Simulation summary

Formula & Space group & Case & Functional & Remark & Result \\
\hline
C$_{4}$H$_{10}$N$_{8}$O$_{6}$ & #2 & - & r²SCAN+rVV10 & - & hull distance 311 meV/atom; energy of cohesion 4.30 eV atom⁻¹; density 1.85 g/cm³ \\
MnCoSi$_{2}$ & #123 & - & DFT-r2SCAN & - & incompressibility 253 GPa \\
MgCd$_{2}$Te$_{3}$ & #9 & point defect $\mathrm{F_{Te}}$, 4a site at (0.38, 0.42, 0.13) & DFT-HSE06 & - & (+/-) transition level above the valence band 1.59 eV; (+/-) transition level below the conduction band 0.56 eV \\
alpha-molybdic anhydride & - & point defect $\mathrm{O_{i}}$ & DFT-HSE06 & - & zero-phonon transition energy for hole capture by the q = 0 defect 1.84 eV; d$_{FC}$ (hole capture, initial charge state 0) 1.33 eV \\
beta-BaVSi$_{2}$O$_{7}$ & - & (101) slab, terminated by O over O and V, from the bulk band edges & r²SCAN+U & - & surface ionization potential (IP) 6.59 eV \\
Sr4Mo3O10 & Immm & - & r²SCAN+U & metallic, and in good metals electrons carry most of the heat & bulk modulus divided by modulus of rigidity 2.00; v$_{l}$ 6.84 km/s; shear wave velocity 3.75 km/s; Debye-averaged speed of sound 4.18 km/s; characteristic Debye temperature Θ 523 K; theoretical minimum κ$_{L}$ 1.4 W/m·K \\
CsK2LaV2O8 & P21/m & - & DFT-r2SCAN & - & hull distance 0.0 meV/atom; energy of cohesion 5.54 eV atom⁻¹; density 4.05 g/cm³ \\
NiPdAuIn & Pmmm & - & DFT-r2SCAN & - & ρλ along the worst axis 29.0 ×10⁻¹⁶ Ω m² \\
K$_{2}$CeTe$_{3}$O$_{12}$ & #166 & - & r²SCAN shifted to the HSE06 gap & - & refractive index perpendicular to the c axis at 589 nm 1.83; refractive index n$_{c}$ at 589 nm 1.90 \\
Zr3RuAl3Si2 & P-62m & - & DFT-r2SCAN & - & G-modulus 81.6 GPa; Young's modulus 206 GPa; Poisson ratio 0.26; density 5.58 g/cm³; B 144 GPa \\
PbTe$_{2}$ & #58 & - & r²SCAN+rVV10 & - & calculated VBM–CBM gap 0.37 eV \\
PaSe$_{4}$Br$_{6}$ & #2 & - & r²SCAN+rVV10 & - & electron effective mass m$_{e}$* at 17° to [01$\bar{1}$] 2.5 m_e; m$_{e}$* at 23° from the (010) plane normal 4.2 m_e; electron effective mass at 5° from the normal to the bc plane 9.2 m_e \\